Task: estimate the r2SCAN result for CoGeRuSc in F-43m, #216.
Answer: convex hull distance ΔE_hull 163 meV per atom, cohesive energy Ec 5.21 eV/atom, D(EF) 0.10 per eV per atom, bare Sommerfeld coefficient 0.92 mJ/(mol K²) and calculated density 8.40 g/cc

Q: What does r2SCAN give for Al₅IrPd₄ in P4/mmm, #123?
A: The convex hull distance ΔE_hull is 34 meV per atom, the cohesive energy Ec is 5.06 eV/atom, the D(EF) is 0.27 per eV per atom, the bare Sommerfeld coefficient is 6.4 mJ/(mol K²), the calculated density is 8.91 g/cc and the formation enthalpy with spin-orbit coupling is -0.905 eV/atom.

Q: What does r2SCAN+rVV10 give for CTe₄Y₅ in I4, #79?
A: The convex hull distance ΔE_hull is 40 meV per atom, the cohesive energy Ec is 5.31 eV/atom, the D(EF) is 0.60 per eV per atom, the bare Sommerfeld coefficient is 14.2 mJ/(mol K²), the calculated density is 6.03 g/cc and the formation enthalpy with spin-orbit coupling is -1.357 eV/atom.

Task: estimate the r2SCAN result for NiSn₂Ti₈ in Cm, #8.
Answer: convex hull distance ΔE_hull 67 meV per atom, cohesive energy Ec 4.68 eV/atom, D(EF) 0.48 per eV per atom, bare Sommerfeld coefficient 12.3 mJ/(mol K²), calculated density 5.93 g/cc and formation enthalpy with spin-orbit coupling -0.259 eV/atom

Task: estimate the r2SCAN+rVV10 result for Rb4U3Se10 in I4/mmm.
Answer: convex hull distance ΔE_hull 46 meV per atom, cohesive energy Ec 4.22 eV/atom, D(EF) 0.36 per eV per atom, bare Sommerfeld coefficient 14.4 mJ/(mol K²), calculated density 5.37 g/cc and formation enthalpy with spin-orbit coupling -1.390 eV/atom

Q: What does r2SCAN give for BiNSr₂Zn in P4/mmm, #123?
A: The convex hull distance ΔE_hull is 120 meV per atom, the cohesive energy Ec is 3.14 eV/atom, the D(EF) is 0.16 per eV per atom, the bare Sommerfeld coefficient is 1.85 mJ/(mol K²), the calculated density is 6.36 g/cc and the formation enthalpy with spin-orbit coupling is -0.713 eV/atom.

Task: estimate the r2SCAN result for CaCu₉Sn₂ in P4/mbm, #127.
Answer: convex hull distance ΔE_hull 41 meV per atom, cohesive energy Ec 3.74 eV/atom, D(EF) 0.32 per eV per atom, bare Sommerfeld coefficient 9.1 mJ/(mol K²), calculated density 8.05 g/cc and formation enthalpy with spin-orbit coupling -0.099 eV/atom

Task: estimate the r2SCAN result for Sr3Ga2Si3 in Cmcm.
Answer: convex hull distance ΔE_hull 91 meV per atom, cohesive energy Ec 3.59 eV/atom, D(EF) 0.44 per eV per atom, bare Sommerfeld coefficient 8.40 mJ/(mol K²) and calculated density 4.04 g/cc

Q: What does r2SCAN give for Sc5Co2AgIn2 in P4/mbm?
A: The convex hull distance ΔE_hull is 119 meV per atom, the cohesive energy Ec is 4.04 eV/atom, the D(EF) is 0.51 per eV per atom, the bare Sommerfeld coefficient is 12.1 mJ/(mol K²) and the calculated density is 5.77 g/cc.

Q: What does r2SCAN give for YTiSb in I4/mmm?
A: The convex hull distance ΔE_hull is 54 meV per atom, the cohesive energy Ec is 4.66 eV/atom, the D(EF) is 0.60 per eV per atom, the bare Sommerfeld coefficient is 4.23 mJ/(mol K²), the calculated density is 6.00 g/cc and the formation enthalpy with spin-orbit coupling is -0.879 eV/atom.

Task: estimate the r2SCAN result for Ag₂AlSr in P6₃/mmc, #194.
Answer: convex hull distance ΔE_hull 35 meV per atom, cohesive energy Ec 3.04 eV/atom, D(EF) 0.46 per eV per atom, bare Sommerfeld coefficient 4.36 mJ/(mol K²) and calculated density 5.57 g/cc

Q: What does r2SCAN give for AmCuSe₂ in P3m1, #156?
A: The convex hull distance ΔE_hull is 50 meV per atom, the cohesive energy Ec is 3.99 eV/atom, the D(EF) is 0.72 per eV per atom, the bare Sommerfeld coefficient is 6.76 mJ/(mol K²), the calculated density is 8.04 g/cc and the formation enthalpy with spin-orbit coupling is -1.210 eV/atom.

Task: estimate the r2SCAN result for VCrMn2 in P4/mmm.
Answer: convex hull distance ΔE_hull 0.0 meV per atom, cohesive energy Ec 3.79 eV/atom, D(EF) 0.31 per eV per atom, bare Sommerfeld coefficient 2.88 mJ/(mol K²) and calculated density 6.39 g/cc

Q: What does r2SCAN give for Sc7Au3N2 in Cmmm?
A: The convex hull distance ΔE_hull is 46 meV per atom, the cohesive energy Ec is 5.21 eV/atom, the D(EF) is 0.90 per eV per atom, the bare Sommerfeld coefficient is 25.4 mJ/(mol K²), the calculated density is 7.56 g/cc and the formation enthalpy with spin-orbit coupling is -1.234 eV/atom.

Q: What does r2SCAN give for Au₆MgSc in C2/m, #12?
A: The convex hull distance ΔE_hull is 25 meV per atom, the cohesive energy Ec is 3.81 eV/atom, the D(EF) is 0.38 per eV per atom, the bare Sommerfeld coefficient is 7.12 mJ/(mol K²), the calculated density is 14.73 g/cc and the formation enthalpy with spin-orbit coupling is -0.538 eV/atom.

Task: estimate the r2SCAN result for Ag₅Sb in Amm2, #38.
Answer: convex hull distance ΔE_hull 83 meV per atom, cohesive energy Ec 2.73 eV/atom, D(EF) 0.28 per eV per atom, bare Sommerfeld coefficient 4.02 mJ/(mol K²), calculated density 9.63 g/cc and formation enthalpy with spin-orbit coupling 0.085 eV/atom

Task: estimate the r2SCAN result for Ge₄La₃Pt₂Zn₂ in Immm, #71.
Answer: convex hull distance ΔE_hull 0.0 meV per atom, cohesive energy Ec 4.73 eV/atom, D(EF) 0.38 per eV per atom, bare Sommerfeld coefficient 9.8 mJ/(mol K²), calculated density 8.65 g/cc and formation enthalpy with spin-orbit coupling -0.946 eV/atom

Task: estimate the r2SCAN+rVV10 result for VTeSe4 in P-1.
Answer: convex hull distance ΔE_hull 79 meV per atom, cohesive energy Ec 3.40 eV/atom, D(EF) 0.21 per eV per atom, bare Sommerfeld coefficient 2.94 mJ/(mol K²), calculated density 5.48 g/cc and formation enthalpy with spin-orbit coupling -0.358 eV/atom

Task: estimate the r2SCAN result for Au₆PdSn in P-6m2, #187.
Answer: convex hull distance ΔE_hull 74 meV per atom, cohesive energy Ec 3.54 eV/atom, D(EF) 0.31 per eV per atom, bare Sommerfeld coefficient 5.84 mJ/(mol K²), calculated density 16.43 g/cc and formation enthalpy with spin-orbit coupling -0.048 eV/atom

Task: estimate the r2SCAN result for B₄Rh₄Tb in P4₂/nmc, #137.
Answer: convex hull distance ΔE_hull 17 meV per atom, D(EF) 0.48 per eV per atom, bare Sommerfeld coefficient 10.17 mJ/(mol K²) and calculated density 9.74 g/cc

Task: estimate the r2SCAN result for Y₃Zr₄ in P6₃/m, #176.
Answer: convex hull distance ΔE_hull 95 meV per atom, cohesive energy Ec 4.92 eV/atom, D(EF) 1.42 per eV per atom, bare Sommerfeld coefficient 23.38 mJ/(mol K²) and calculated density 5.55 g/cc

Task: estimate the r2SCAN result for Sc4Pd5In in P4/mmm.
Answer: convex hull distance ΔE_hull 40 meV per atom, cohesive energy Ec 4.76 eV/atom, D(EF) 0.55 per eV per atom, bare Sommerfeld coefficient 12.9 mJ/(mol K²) and calculated density 7.72 g/cc

Q: What does r2SCAN+rVV10 give for Se₄Ta₃Te₂ in P-6m2, #187?
A: The convex hull distance ΔE_hull is 45 meV per atom, the cohesive energy Ec is 5.26 eV/atom, the D(EF) is 0.47 per eV per atom, the bare Sommerfeld coefficient is 10.08 mJ/(mol K²), the calculated density is 8.33 g/cc and the formation enthalpy with spin-orbit coupling is -0.727 eV/atom.

Q: What does r2SCAN give for B₂IrMo₂ in Immm, #71?
A: The convex hull distance ΔE_hull is 49 meV per atom, the cohesive energy Ec is 6.58 eV/atom, the D(EF) is 0.45 per eV per atom, the bare Sommerfeld coefficient is 5.25 mJ/(mol K²), the calculated density is 11.95 g/cc and the formation enthalpy with spin-orbit coupling is -0.419 eV/atom.

Task: estimate the r2SCAN result for AgIrLa₄ in F-43m, #216.
Answer: convex hull distance ΔE_hull 13 meV per atom, cohesive energy Ec 4.73 eV/atom, D(EF) 1.02 per eV per atom, bare Sommerfeld coefficient 14.46 mJ/(mol K²), calculated density 7.98 g/cc and formation enthalpy with spin-orbit coupling -0.437 eV/atom

Task: estimate the r2SCAN result for Pd9AgAl2 in P4/mmm.
Answer: convex hull distance ΔE_hull 47 meV per atom, cohesive energy Ec 4.33 eV/atom, D(EF) 0.80 per eV per atom, bare Sommerfeld coefficient 22.7 mJ/(mol K²) and calculated density 10.45 g/cc

Task: estimate the r2SCAN result for Pt₆VY in P4/mmm, #123.
Answer: convex hull distance ΔE_hull 16 meV per atom, cohesive energy Ec 6.13 eV/atom, D(EF) 0.61 per eV per atom, bare Sommerfeld coefficient 11.52 mJ/(mol K²), calculated density 17.01 g/cc and formation enthalpy with spin-orbit coupling -0.746 eV/atom

Task: estimate the r2SCAN+U result for Ac₃MnO₉Zn₂ in P-3m1, #164.
Answer: convex hull distance ΔE_hull 35 meV per atom, D(EF) 0.10 per eV per atom, bare Sommerfeld coefficient 3.6 mJ/(mol K²), calculated density 9.07 g/cc and formation enthalpy with spin-orbit coupling -2.767 eV/atom

Q: What does r2SCAN give for Ca₃Pt₇Si₄ in C2/m, #12?
A: The convex hull distance ΔE_hull is 43 meV per atom, the cohesive energy Ec is 5.62 eV/atom, the D(EF) is 0.35 per eV per atom, the bare Sommerfeld coefficient is 11.6 mJ/(mol K²), the calculated density is 11.18 g/cc and the formation enthalpy with spin-orbit coupling is -0.973 eV/atom.

Task: estimate the r2SCAN result for Ta2NbPt8 in C2/m.
Answer: convex hull distance ΔE_hull 63 meV per atom, cohesive energy Ec 6.87 eV/atom, D(EF) 0.41 per eV per atom, bare Sommerfeld coefficient 10.7 mJ/(mol K²), calculated density 19.15 g/cc and formation enthalpy with spin-orbit coupling -0.687 eV/atom

Task: estimate the r2SCAN result for AgY₃ in Pnma, #62.
Answer: convex hull distance ΔE_hull 33 meV per atom, cohesive energy Ec 3.94 eV/atom, D(EF) 0.64 per eV per atom, bare Sommerfeld coefficient 6.04 mJ/(mol K²) and calculated density 5.34 g/cc

Task: estimate the r2SCAN result for Al₂Mg₂Zn₃ in C2/m, #12.
Answer: convex hull distance ΔE_hull 117 meV per atom, cohesive energy Ec 2.14 eV/atom, D(EF) 0.30 per eV per atom, bare Sommerfeld coefficient 4.90 mJ/(mol K²) and calculated density 4.23 g/cc